Simulation summary

Formula & Space group & System & Method & Remark & Result \\
\hline
AuBaAs & #194 & - & r²SCAN-L & - & energy of formation -1.03 eV/atom \\
BL KF(H$_2$O)$_2$ & - & - & r²SCAN+rVV10 & this method failed a lab check: normal stiffness & normal stiffness 104.3 GPa/nm \\
V$_3$TaO$_{10}$ & #1 & - & GGA-PBEsol & - & bulk modulus 116 GPa \\
m-HfO$_2$ & - & Sc substituting for Hf & HSE & the host may rearrange around Sc_Hf(+1) & net spin moment (charge +1) 2 μB \\